r2SCAN+rVV10 predicts that RuO2 (101) [P42/mnm] on an AlAs (100) [F-43m] substrate (remark: this method failed a lab check: work of separation) has an ideal work of separation of 2.24 J/m2.

r2SCAN gives Co4Pt5Sb in #83 a mean atomic volume of 14 A^3/atom.

r2SCAN gives TiB in #62 a percent a-axis strain at 1% volumetric strain of 0.33, a percent change in lattice parameter b per 1% change in volume of 0.30 and a Δc/c0 in percent at a ΔV/V0 of 1% of 0.37.

r2SCAN+U predicts that Fe2O3 in #206 has an average linear thermal expansion coefficient at 300 K of 7.4 ×10⁻⁶ K⁻¹, a mean CLTE, 300 K to 1000 K of 8.9 ×10⁻⁶ K⁻¹, a full-QHA average linear expansion coefficient α at 300 K of 7.6 ×10⁻⁶ K⁻¹, a mode-averaged Grüneisen parameter ⟨γ⟩ at T = 300 K of 1.42, a rate of pressure rise with temperature at constant volume at 300 K of 4.3 MPa/K and a ZPE-induced relative change in equilibrium volume of 0.76 % of volume. When Fe2O3 (R-3c) is measured, the linear thermal expansion coefficient is 12.5 10⁻⁶/K. When Fe2O3 (α-Al2O3 type (trigonal), R-3c) is measured, the Grüneisen parameter is 1.981 (polycrystal, 298 K, resonance).

r2SCAN+rVV10 predicts that InPuBr4 in #15 has a formation energy per atom of -1.5 eV per atom.

r2SCAN predicts that SrMgP3O2N5 in #14 has an elastic tensor component C46 of -4.1 GPa.

r2SCAN predicts that MgCr2S4 in #227 has a B0 of 88 GPa.

r2SCAN+rVV10 predicts that WMoSe2S2 in #187 has an energy above the hull (EAH) of 44 meV/atom, an atomization energy per atom of 5.12 eV per atom, a density of 7.19 g/cm3 and a formation energy per atom including spin-orbit coupling of -0.778 eV per atom.